First-principles data

Calculations on trigonal ordered Mg$_{0.5}$Zn$_{0.5}$Se (P3m1) (+1% biaxial strain in the (0001) plane) with DFT-PBEsol yield a strain normal to the (0001) plane of -0.780 %.
With vdW-DF3-opt2, we obtain for RbKO (R-3m) a formation energy of -1.13 eV/atom.